At the AMSET without the carriers' screening of phonons (r2SCAN's bands fitted to HSE06's, with spin-orbit coupling) level, tetragonal ordered ZnSe₀.₂₅S₀.₇₅ (I4̄2m) (temperature: 900, bands: hse06, carriers: electrons, doping: 19) shows an n-type Seebeck coefficient S (10¹⁹ cm⁻³, 900 K, AMSET) of -230 μV/K, an AMSET-calculated power factor (PF) at 900 K, maximised over electron concentration of 4.5 μW/(cm K²), a peak n-type thermoelectric power factor S²σ at 900 K along the most favorable axis, from AMSET of 4.5 μW/(cm K²), an AMSET peak σS² along the most favourable axis divided by σS² along the least favourable axis at equal n-type doping and 900 K of 1.0 and a peak n-type ZT at 900 K with an assumed lattice thermal conductivity of 0.32.